r2SCAN gives CsNiAs [Pnma] a density of 4.81 g/cm³, an energy above competing phases of 7 meV/atom, a cohesive energy of 3.18 eV/atom and a states at Fermi level of 0.37 per eV per atom. r2SCAN+U predicts that triclinic Li2TiSiO5 [P-1, #2] (spin-paired calculation) has a density of 2.96 g/cm³. PBE gives orthorhombic MnAlF5 [Cmcm, #63] a density of 3.34 g/cm³, an energy above competing phases of 11 meV/atom and a cohesive energy of 4.88 eV/atom. When MnAlF5 (Ama2) is measured, the density is 3.52 g/cm³ (pycnometry). PBE predicts that CaPd2In [Fm-3m] has a density of 7.79 g/cm³, an energy above competing phases of 9 meV/atom, a cohesive energy of 3.56 eV/atom and a states at Fermi level of 0.50 per eV per atom. r2SCAN+rVV10 predicts that β-CsSnBr3 has a density of 4.29 g/cm³, an energy above competing phases of 1 meV/atom and a cohesive energy of 3.09 eV/atom. r2SCAN+U predicts that tetragonal NiSbO4 [I4_1md, #109] has a density of 6.37 g/cm³, an energy above competing phases of 65 meV/atom and a states at Fermi level of 0.03 per eV per atom. r2SCAN gives Lu2Cu2In [P4/mbm] a density of 10.00 g/cm³, an energy above competing phases of -40 meV/atom, a cohesive energy of 4.20 eV/atom and a states at Fermi level of 0.68 per eV per atom. r2SCAN+rVV10 gives Na2MgCl4 [I-42d] a density of 2.02 g/cm³, an energy above competing phases of 58 meV/atom and a cohesive energy of 3.46 eV/atom.